Simulation summary

SrMg2Au2Ge2 in R-3m | r2SCAN | elastic modulus c11: 150 GPa | elastic modulus c12: 60.1 GPa | elastic modulus c13: 26.8 GPa | elastic modulus c33: 97.1 GPa | elastic modulus c44: 32.6 GPa | elastic modulus c14: -7.9 GPa
orthorhombic SrCu2GaSi in Imm2 | r2SCAN | elastic modulus c11: 143 GPa | elastic modulus c12: 24.9 GPa | elastic modulus c13: 60.5 GPa | elastic modulus c22: 158 GPa | elastic modulus c23: 55.4 GPa | elastic modulus c33: 128 GPa
CsCaP3O9 in Pnma | r2SCAN | elastic modulus c11: 33.9 GPa | elastic modulus c12: 27.4 GPa | elastic modulus c13: 26.1 GPa | elastic modulus c22: 82.5 GPa | elastic modulus c23: 27.2 GPa | elastic modulus c33: 75.3 GPa
monoclinic BaYCuTe3 in P21/m | r²SCAN+rVV10 | elastic modulus c11: 52.2 GPa | elastic modulus c12: 30.4 GPa | elastic modulus c13: 26.9 GPa | elastic modulus c22: 84.1 GPa | elastic modulus c23: 18.3 GPa | elastic modulus c33: 68.4 GPa
Pb5S2I6 in C2/m | r²SCAN+rVV10 | elastic modulus c46: -1.3 GPa
La13Gd3O24 in P1 | r2SCAN | elastic modulus c45: 8.6 GPa | elastic modulus c46: 0.9 GPa | elastic modulus c56: 0.4 GPa
FeCo2Al3 in P4/mmm | r2SCAN | elastic modulus c11: 324 GPa | elastic modulus c12: 77.3 GPa | elastic modulus c13: 103 GPa | elastic modulus c33: 231 GPa | elastic modulus c44: 128 GPa | elastic modulus c66: 138 GPa
monoclinic PdPtSi2 in P21/m | r2SCAN | elastic modulus c46: 6.1 GPa